DFT results

Task: estimate the r2SCAN+U and HSE06 result for NiCO4 (P21).
Answer: static relative permittivity 6.3

Task: estimate the DFT (r2SCAN) result for RhNbGe (F-43m).
Answer: static relative permittivity 29.2

Q: What does DFT (r2SCAN) give for Zn3Cd2S4Se (I-4m2) (lattice fixed to that of Mg2Zn3S4Se)?
A: The static relative permittivity is 8.7.

Task: estimate the DFT (r2SCAN) result for tristrontium tungstate (R-3).
Answer: static relative permittivity 12.9

Q: What does DFT (PBEsol) give for Cs2AsCl5 (I4mm)?
A: The static relative permittivity is 7.0.

Task: estimate the DFT (r2SCAN) result for Hf2Ba3O7 (I4/mmm) (-0.75% (100) biaxial strain).
Answer: static relative permittivity 29.3

Task: estimate the r2SCAN and r2SCAN+rVV10 result for InGeS3 (P-31m).
Answer: static relative permittivity 11.8

Task: estimate the DFT (r2SCAN) result for ZnCd2MgSe4 (Pm) (1 GPa).
Answer: static relative permittivity 8.7

Q: What does DFT (r2SCAN) give for Ga2BaSi2O8 (C2/c)?
A: The static relative permittivity is 7.9.
In experiments on Ga2BaSi2O8 (phase not stated), the static permittivity is 7.6 (ceramic, microwave frequency).

Q: What does DFT (r2SCAN) give for Na2KBN2 (I4/mmm)?
A: The static relative permittivity is 8.9.

Q: What does DFT (PBEsol) give for Rb3AuI2 (Immm)?
A: The static relative permittivity is 5.9.

Task: estimate the DFT (PBEsol) result for HgMgBe2Se4 (I-4).
Answer: static relative permittivity 10.9

Q: What does r2SCAN+U give for silver cobaltite (P63/mmc)?
A: The static relative permittivity is 10.7.

Task: estimate the DFT (PBEsol) result for ZnCdMg2Te4 (P-42m).
Answer: static relative permittivity 9.6

Task: estimate the r2SCAN+D3(BJ) result for ScYRb2S4 (P-3m1).
Answer: static relative permittivity 12.0

Q: What does r2SCAN+U and HSE06 give for MoSnInO6 (P42nm)?
A: The static relative permittivity is 28.0.

Task: estimate the r2SCAN and r2SCAN+rVV10 result for GeO (Pmn21).
Answer: static relative permittivity 11.6

Task: estimate the DFT (r2SCAN) result for TaSmNaKO5 (P4/nmm).
Answer: static relative permittivity 12.4

Task: estimate the DFT (PBEsol) result for strontium acetylide-II (C2/c).
Answer: static relative permittivity 9.0

Task: estimate the r2SCAN and r2SCAN+rVV10 result for MgSb2S4 (C2/m).
Answer: static relative permittivity 17.4

Q: What does DFT (r2SCAN) give for TiZn6O8 (Fm-3m) (ε_[111] = +1.5%, uniaxial)?
A: The static relative permittivity is 26.8.

Q: What does DFT (PBEsol) give for V2TiBaO8 (P-3m1)?
A: The static relative permittivity is 20.9.

Q: What does DFT (r2SCAN) give for ZrGe2O6 (P-31m)?
A: The static relative permittivity is 20.5.

Q: What does DFT (PBEsol) give for MgSiAs2 (Pna21)?
A: The static relative permittivity is 12.4.

Q: What does DFT (r2SCAN) give for Na2W2O7 (Ima2)?
A: The static relative permittivity is 26.1.
Measurements on Na2W2O7 (Cmce) find a static permittivity of 8.1 (ceramic, microwave frequency).

Task: estimate the DFT (r2SCAN) result for half-Heusler hafnium nickel stannide.
Answer: static relative permittivity 23.5

Task: estimate the DFT (PBEsol) result for ZnSr2O3 (Pnma) (+1% (100) biaxial strain).
Answer: static relative permittivity 14.8

Q: What does r2SCAN and HSE06 give for Fe2Ba2LiN3 (C2/c)?
A: The static relative permittivity is 16.9.

Task: estimate the DFT (r2SCAN) result for SrHOBr (P63mc).
Answer: static relative permittivity 6.4

Q: What does DFT (PBEsol) give for lithium platinate (C2/m) (ε_[100] = +2.25%, uniaxial)?
A: The static relative permittivity is 23.9.

Q: What does r2SCAN and r2SCAN+rVV10 give for C2H5KN3O3PS2 (P-1)?
A: The static relative permittivity is 4.8.

Task: estimate the r2SCAN, with HSE06's ε∞ result for sodium ozonide (Imm2).
Answer: static relative permittivity 4.4